Simulation summary

| compound | space group | method | result |
|---|---|---|---|
| Cl1 Ho1 Mo1 O4 | C2/m | DFT-r2SCAN | effective electron mass at 25° to the a direction 1.2 m0; electron effective mass along [010] 1.5 m0; electron effective mass m_e* at 25° from the (001) normal 2.1 m0 |
| Na5VO5 | Pbcm | DFT-r2SCAN | electron effective mass m_e* along the c direction 9.1 m0; electron mass parallel to the a-axis 10 m0; electron effective mass along [010] 26 m0 |
| K2Al2H2O3 | C2/m | DFT-r2SCAN | electron effective mass along [010] 0.87 m0; electron mass parallel to the a-axis 1.1 m0; electron effective mass perpendicular to the ab plane 3.0 m0 |
| Cs2Cd2SeS2 | C2/m | r2SCAN+rVV10 | effective electron mass at 10° to the a direction 0.23 m0; electron effective mass along [010] 0.28 m0; electron effective mass m_e* at 10° from the (001) normal 0.41 m0 |
| Li3GaP2 | Ibam | DFT-r2SCAN | electron effective mass along [010] 0.29 m0; electron effective mass m_e* along the c direction 0.41 m0; electron mass parallel to the a-axis 0.46 m0 |
| CsRbAg2Br4 | P4/mmm | r2SCAN+rVV10 | conduction-band effective mass parallel to the ab plane 0.26 m0; electron effective mass m_e* along the c direction 0.90 m0 |
| KTlCuCl3 | Cmcm | r2SCAN+rVV10 | electron effective mass m_e* along the c direction 0.42 m0; electron mass parallel to the a-axis 0.46 m0; electron effective mass along [010] 0.79 m0 |
| Cu2 Gd1 O2 Pr1 Se2 | P4mm | DFT-r2SCAN | conduction-band effective mass parallel to the ab plane 0.29 m0; electron effective mass m_e* along the c direction 0.45 m0 |